Simulation summary

According to r2SCAN+rVV10, SbSeI (Pnma, #62) has a mean force-constant self-term for Sb of 98 N/m, a mean force-constant self-term for Se of 107 N/m and a mean force-constant self-term for I of 42 N/m.
According to MACE-MPA-0+D3(BJ) (machine-learned potential), LuInO3 (Cmc2_1, #36) (remark: doubtful) has an atomic volume of 13.3 Å³ per atom.
At the r²SCAN level, NiPd3Sn2 (Ibam, #72) shows an avg. Bader vol. (Ni) of 12.7 Å3, an avg. Bader vol. (Pd) of 18.0 Å3 and an avg. Bader vol. (Sn) of 16.9 Å3.
At the r2SCAN+rVV10 level, Cs4ScNp3S8 (R-3m, #166) shows a Cs 5p PDOS per atom integrated over occupied states of 5.9, a centre of gravity of the occupied Cs 5p states with respect to the top of the valence band of -9.96 eV, a Sc 3d PDOS per atom integrated over occupied states of 1.5, a Np 6d PDOS per atom integrated over occupied states of 1.9, a Np 5f PDOS per atom integrated over occupied states of 4.2 and a centre of gravity of the occupied Np 5f states with respect to the top of the valence band of -0.74 eV.